1. Ta2CuGa3 (P63/mmc): DFT (r2SCAN) formation energy from the elements -0.28 eV/atom
2. SrZn3Ga2 (C2/m): DFT (r2SCAN) density of states at the Fermi energy 0.32 per eV per atom
3. CuGaOS (P21/c): HSE06 + SOC electrical conductivity per relaxation time σ/τ of the undoped material at 900 K 0.0028 ×10¹⁸ per Ω m s
4. V2FePt9 (P4/mmm): DFT (r2SCAN) unscreened plasma frequency 3.48 eV, rms electron group velocity at E_F 3.26 ×10⁵ m/s, resistivity–mean free path product (ρλ) 14.9 ×10⁻¹⁶ Ω m², minimum plasma frequency 2.07 eV, highest plasma frequency ω_p in any direction 4.01 eV, best-axis ρλ 11.4 ×10⁻¹⁶ Ω m²
5. zinc hydroxyfluoride (Pnma): DFT (r2SCAN) stiffness matrix element C11 152 GPa, stiffness matrix element C12 72.8 GPa, stiffness matrix element C13 54.3 GPa, stiffness matrix element C22 169 GPa, stiffness matrix element C23 43.3 GPa, stiffness matrix element C33 94.4 GPa
6. Zr3TiS8 (R-3m), 300 K: r2SCAN+rVV10 lattice contribution to the thermal conductivity 5.3 W m⁻¹ K⁻¹, k_L (no isotope scattering) 5.4 W m⁻¹ K⁻¹, phonon thermal conductivity κ_ph in grains of size 100 nm 3.2 W m⁻¹ K⁻¹, phonon thermal diffusivity 3.2 mm²/s, heat capacity at constant volume (C_v) 1.65 MJ/(m³ K), heat-capacity-weighted anharmonic linewidth-to-frequency ratio in percent 5.6
7. YOF(0001) deposited on cubic BN(110): r2SCAN+rVV10 work per unit area to separate the interface into two free surfaces 0.29 J m⁻², minimum distance across the interface d_min 2.77 Å, interface dipole -0.07 eV
8. C26H12Br4FeO2S12 (C2/c), +2% biaxial strain in the (001) plane: DFT (LDA) magnetic moment 0.09 μ_B/atom
9. AuCuIn2Bi4 (P3m1), +0.5% biaxial strain in the (0001) plane: DFT (r2SCAN) volume per atom 27.6 A^3/atom
10. magnesium boron nitride (P4/mmm): DFT (r2SCAN) phonon free energy F_ph(50 K) 87 meV/atom, phonon free energy F_ph(100 K) 86 meV/atom, phonon free energy F_ph(200 K) 80 meV/atom, phonon free energy F_ph(298 K) 68 meV/atom, phonon free energy F_ph(600 K) -2 meV/atom, phonon free energy F_ph(1000 K) -147 meV/atom
11. RhSeF (C2/m): r2SCAN+rVV10 electric field gradient V_zz at Rh -1.31 ×10²¹ V/m², electric field gradient asymmetry η at the rhodium nucleus 0.99, electric field gradient V_zz at Se -12.1 ×10²¹ V/m², electric field gradient asymmetry η at the selenium nucleus 0.62, electric field gradient V_zz at F -5.17 ×10²¹ V/m², electric field gradient asymmetry η at the fluorine nucleus 0.51
12. HfSeTe (P3m1), at 3 GPa: optB88-vdW (remark: without LO-TO splitting) ω_max(Γ) 203 cm^-1
13. V4GaAsN2 (P-6m2): DFT (r2SCAN) size of the As NMR quadrupolar coupling C_Q 89.1 MHz, highest As NQR frequency 44.6 MHz, electric field gradient V_zz at N 0.10 ×10²¹ V/m², electric field gradient asymmetry η at the nitrogen nucleus 0.00, size of the N NMR quadrupolar coupling C_Q 0.048 MHz, highest N NQR frequency 0.036 MHz
14. Zr4Fe2N (Fd-3m): DFT (r2SCAN) magnetic moment 0.00 μ_B/atom
15. NbRh2 (Fd-3m): hybrid DFT (HSE06) (remark: without LO-TO splitting) ω_max(Γ) 347 cm^-1
16. Mg2GdLi (I4/mmm), on the lattice of Mg2GdAg: DFT (PBEsol) magnetic moment 0.00 μ_B/atom
17. Li3AmO4 (I4/mmm): hybrid DFT (HSE06) computed energy gap 3.08 eV
18. LaNi4Cu (P-6m2): DFT (r2SCAN) density of states at the Fermi energy 0.74 per eV per atom
19. bismuth oxyselenide (I4/mmm), under +1.5% shear between [001] and [110]: DFT (r2SCAN) E_strain 0.116 meV/atom, stress in shear 0.143 GPa
20. Hf2C (P-3m1), (01-13) facet: DFT (r2SCAN) work function φ 3.71 eV
21. Ba3Ca2Mg7 (R-3m): DFT (r2SCAN) resistivity–mean free path product along the worst axis 29.9 ×10⁻¹⁶ Ω m²
22. Sr2CuSn6 (Amm2): DFT (r2SCAN) spectral width of the hyperbolic regime 0.21 eV, interband ε_2 averaged over 800–2500 nm 32
23. NbRuSb half-Heusler, (111) facet, top layer Nb, then Ru, from the bulk band edges: DFT (r2SCAN) surface electron affinity 3.10 eV
24. Ba4In2P (I4/mmm): DFT (r2SCAN) magnetic moment 0.04 μ_B/atom